crystal, symmetry, case, theory, remark, result
intermetallic MgPt₄Zn₈, "I4/mmm, no. 139", -, DFT-r2SCAN, -, mean Bader basin volume (Mg) 7.1 Å³; mean Bader basin volume (Pt) 21.4 Å³; mean Bader basin volume (Zn) 13.9 Å³
Sn(BF₄)₂, "C2/m, no. 12", -, DFT-HSE06, -, calculated band gap 6.33 eV
amorphous Al57Si36Mg7 oxide, -, -, r2SCAN+rVV10, a learned potential made the glass, harmonic heat capacity (500 K) 1.00 J/(g K); harmonic heat capacity (600 K) 1.06 J/(g K)
ordered ZnTe₀.₂₅Se₀.₇₅, "R3m, no. 160", "Hᵢ, in the growth limit that most favours this defect", r2SCAN+rVV10 with HSE06 band edges, -, formation energy with Fermi level in mid gap 2.35 eV
Li2VO2(PO4), Pna21, -, DFT-r2SCAN, -, powder d 2.32 pm/V; largest d with pump and harmonic polarised alike 3.72 pm/V; Miller ratio 0.202 pm/V
LiTcO₄·3H₂O, "P6₃mc, no. 186", -, r2SCAN+rVV10 and r2SCAN, signs depend on the cell's orientation, piezoelectric stress coefficient (e15) -0.02 C/m²; piezoelectric stress coefficient (e31) 0.05 C/m²; piezoelectric stress coefficient (e33) 0.04 C/m²
Ag₅ScF₈ (silver scandium fluoride), "I4̄, no. 82", -, DFT-r2SCAN, -, shear modulus 7.5 GPa; Young's modulus 22.0 GPa; Poisson ratio 0.46; density 6.77 g/cm³; hydrostatic bulk modulus 81.2 GPa; universal anisotropy index 1.8
MgFeRhO₄ (magnesium iron rhodium oxide), "P4₁22, no. 91", -, r2SCAN+U, -, mean electron effective mass 3.90 electron masses
PtTeSe₄, "C2/m, no. 12", Pm_Pt, DFT-HSE06, 4f levels left out, transition level above valence band (0/-1) 0.00 eV; transition level below conduction band (0/-1) 0.43 eV
Sr₅(AsO₄)₃(O₂), "P6₃/m, no. 176", -, DFT-r2SCAN, -, density 4.55 g/cm³
FrKI2, R-3m, -, DFT-PBEsol, without LO-TO splitting, highest zone-center phonon frequency 103 cm⁻¹
Ga₂TeS₂, "Cc, no. 9", "N_S, 4a (0.03, 0.41, 0.11)", r2SCAN+rVV10 with HSE06 band edges, further charges may be stable, transition level above valence band (0/-1) 0.25 eV; transition level below conduction band (0/-1) 2.27 eV
tetragonal CuInSe₂ (101) covered by bcc W (110), -, -, r2SCAN+rVV10, this method failed a lab check: work of separation, work of separation 2.50 J/m²
RbNa₂PdO₂ (rubidium sodium palladium oxide), "Pnnm, no. 58", -, DFT-r2SCAN, -, volume 18.8 Å³ per atom
Tl₃IBrF, "P2₁/m, no. 11", -, r2SCAN+rVV10 shifted to the HSE06 gap, -, onset of direct absorption at 1 per μm 3.36 eV; calculated onset above band gap 0.15 eV; onset of direct absorption at 10 per μm 3.56 eV; direct absorption at 589 nm 0.00 per μm; efficiency of an ideal solar cell 0.5 μm thick by direct absorption 2.0 %
BiGaSe₃ (bismuth gallium selenide), "Ama2, no. 40", -, r2SCAN and r2SCAN+rVV10, -, electronic permittivity 8.37; ionic permittivity 8.30; refractive index 2.89; birefringence 0.495; reflectance below the gap 0.237; electronic polarisability 24.5 Å³ per formula unit
BaMg₂Sb₂ (barium magnesium antimonide), "P3̄m1, no. 164", Li_Mg, DFT-HSE06, -, transition level above valence band (0/-1) 0.03 eV; transition level below conduction band (0/-1) 1.33 eV
Co4Cu, I4/m, -, DFT-r2SCAN, -, colour CIELAB (L*) 82; colour CIELAB (a*) 2; colour CIELAB (b*) -1; colour CIELAB (C*) 2
TlPaS₃ (thallium protactinium sulfide), "R3̄, no. 148", -, r2SCAN+rVV10, -, distance to the next valence band 0.68 eV
ordered Cd₀.₂Zn₀.₈Se, "R3m, no. 160", -, r2SCAN + SOC, -, "undoped Seebeck coefficient (a, 900 K) -514 μV/K; undoped Seebeck coefficient (c, 900 K) -783 μV/K"
PdGeS, Pca21, -, DFT-r2SCAN, -, shear modulus 63 GPa; Young's modulus 161 GPa
Ba₂ZnSb₂ (barium zinc antimonide), "Ibam, no. 72", -, HSE06 + SOC, -, undoped conductivity over relaxation time (300 K) 2.3e-05 ×10¹⁸ per Ω m s; undoped conductivity over relaxation time (600 K) 0.020 ×10¹⁸ per Ω m s; undoped conductivity over relaxation time (900 K) 0.24 ×10¹⁸ per Ω m s
chalcopyrite CuGaSe₂, "I4̄2d, no. 122", -, DFT-r2SCAN, -, lowest optical phonon at the zone centre (negative if imaginary) 65.51 cm⁻¹; mean lattice thermal conductivity at 300 K 8.610 W/(m K); lattice thermal conductivity across the c axis at 300 K 8.243 W/(m K); lattice thermal conductivity along the c axis at 300 K 9.345 W/(m K); mean lattice thermal conductivity at 300 K with a single isotope of each element 8.686 W/(m K)
L-Mg₂NF (001) covered by rhombohedral BaTiO₃ (112̄0), -, -, r2SCAN+rVV10, -, work of separation 0.797 J/m²; shortest distance across 1.98 Å; interface dipole -0.149 eV